First-principles data

BC8 Ge | TPSS | conventional cell volume: 346.7 Å³ | number of atoms in the cell: 16 | volume per atom: 21.67 Å³
SrMg2InZn (space group I4mm, No. 107) | LDA | conventional cell volume: 243.0 Å³ | number of atoms in the cell: 10
MgCd2Se3 (space group Cc, No. 9) | LDA | conventional cell volume: 639.7 Å³ | number of atoms in the cell: 24 | volume per atom: 26.65 Å³
rock-salt ZrC (space group Fm-3m) | PBE | conventional cell volume: 104.3 Å³ | number of formula units Z: 4 | volume per atom: 13.04 Å³
YNi2B2 (space group Fddd, No. 70) | PBEsol | conventional cell volume: 481.3 Å³ | number of formula units Z: 8
FeCuSi (space group P63/mmc, No. 194) | r2SCAN (remark: not the ground state; doubtful) | conventional cell volume (Z = 2): 69.39 Å³ | volume per atom: 11.57 Å³
Sm2O2Te (space group I4/mmm, No. 139) | PBEsol | conventional cell volume: 197.6 Å³ | number of atoms in the cell: 10
Ba2Te3O8 (space group C2/c, No. 15) | r²SCAN+rVV10 | conventional cell volume (52 atoms): 1261 Å³ | volume per atom: 24.25 Å³
Al2BAs2Sb (space group Imm2, No. 44) | PBEsol | conventional cell volume: 254.2 Å³ | number of formula units Z: 2
ReMoO6 (space group P4/mbm, No. 127) | r2SCAN | conventional cell volume (Z = 2): 212.6 Å³
Al4PAs3 (space group C2/m, No. 12) | r2SCAN | conventional cell volume (16 atoms): 282.3 Å³
MgWO4 (space group P-1, No. 2) | r²SCAN+U | conventional cell volume (12 atoms): 152.8 Å³ | volume per atom: 12.73 Å³
Ba2PbGeO6 (space group P4/mmm, No. 123) | r2SCAN | conventional cell volume (Z = 1): 139.0 Å³ | volume per atom: 13.90 Å³
MnSbTe (space group P213, No. 198) | r2SCAN | conventional cell volume: 316.6 Å³ | number of formula units Z: 4
LuScO3 (space group Pnma, No. 62) | PBEsol | conventional cell volume (20 atoms): 234.9 Å³
Zr2CSn MAX phase | r2SCAN | conventional cell volume (8 atoms): 144.7 Å³ | volume per atom: 18.09 Å³
otavite (CdCO3) (space group R-3c) | r²SCAN+D3 | conventional cell volume (hexagonal axes, Z = 6): 342.0 Å³
AgHf2O3(BO3) (space group C2/c, No. 15) | r2SCAN | conventional cell volume: 905.6 Å³ | number of formula units Z: 8 | volume per atom: 11.32 Å³
Zr9Mo4Co (space group P63/mmc) | r2SCAN | conventional cell volume: 562.5 Å³ | number of atoms in the cell: 28
Cd2STe (space group I-42d, No. 122) | Stillinger-Weber (force field) | conventional cell volume (16 atoms): 465.2 Å³
Ba(OH)2·H2O (space group Cm, No. 8) | r²SCAN+rVV10 | conventional cell volume (16 atoms): 159.8 Å³
Au4AgGa (space group Cmmm) | BLYP | conventional cell volume (12 atoms): 226.9 Å³ | volume per atom: 18.91 Å³
Mn5Fe3Si16 (space group Cm) | r2SCAN | conventional cell volume (Z = 2): 607.7 Å³ | volume per atom: 12.66 Å³
Pt2Ge (space group Pnma, No. 62) | PET-OMat-S (machine-learned potential) | conventional cell volume: 192.3 Å³ | number of formula units Z: 4
Sr5Mg (space group P4/mmm, No. 123) | PBEsol | conventional cell volume (6 atoms): 279.2 Å³ | volume per atom: 46.53 Å³
Mn3Cr4O12 (space group R3c, No. 161) | r²SCAN+U | conventional cell volume (hexagonal axes, 114 atoms): 1130 Å³
TaTiVSnS8 (space group P2/m) | rev-vdW-DF2 | conventional cell volume (Z = 1): 238.3 Å³ | volume per atom: 19.86 Å³
Fr5CuO2Te (space group P4/mmm) | HISS | conventional cell volume: 355.5 Å³ | number of formula units Z: 1
AuS (space group Fm-3m) | PBEsol+D3(BJ) | conventional cell volume (8 atoms): 134.0 Å³
In6As5Sb (space group Pmm2, No. 25) | PBEsol | conventional cell volume (Z = 1): 350.6 Å³
CoPbSn2 (space group Cmce, No. 64) | PBE | conventional cell volume: 717.1 Å³ | number of atoms in the cell: 32
ZrCrRu2 (space group P4/mmm, No. 123) | PET-OMat-S (machine-learned potential) | conventional cell volume (4 atoms): 61.87 Å³